First-principles data

* tetragonal Al3 Ga2 Sc1 (No. 123), wavelength: 633, thickness: 10: PBEsol, from the optical spectrum plasma energy of the free electrons 5.80 eV
* trigonal Ca1 In5 N2 (No. 164), wavelength: 633, thickness: 10: r²SCAN+rVV10, from the optical spectrum plasma energy of the free electrons 4.54 eV
* tetragonal Ag1 Cu2 S2 (No. 113), wavelength: 633, thickness: 200: PBEsol, from the optical spectrum plasma energy of the free electrons 2.02 eV
* hexagonal diplatinum silicide (Pt2Si) (No. 189): r²SCAN, from the optical spectrum plasma energy of the free electrons 3.97 eV
* monoclinic Ca2 Pt2 Sb1 (No. 15): r²SCAN, from the optical spectrum plasma energy of the free electrons 3.06 eV
* tI32-BaGe3: r²SCAN, from the optical spectrum plasma energy of the free electrons 4.31 eV
* L12 ZrPt3 (Pm-3m): r²SCAN, from the optical spectrum plasma energy of the free electrons 2.35 eV
* orthorhombic Te3 Tl1 Zr1 (No. 59): r²SCAN+rVV10, from the optical spectrum plasma energy of the free electrons 4.01 eV
* monoclinic Ac1 Ga1 O1 (No. 11), wavelength: 1064, thickness: 10: r²SCAN, from the optical spectrum plasma energy of the free electrons 2.65 eV
* tetragonal Au4 Ca1 Zn2 (No. 139): r²SCAN+rVV10, from the optical spectrum plasma energy of the free electrons 5.88 eV
* tetragonal Ba1 Ca1 Ni4 P4 (No. 123), wavelength: 800, thickness: 10: PBEsol, from the optical spectrum plasma energy of the free electrons 4.05 eV
* ScIr3B2 (P6/mmm): r²SCAN, from the optical spectrum plasma energy of the free electrons 3.95 eV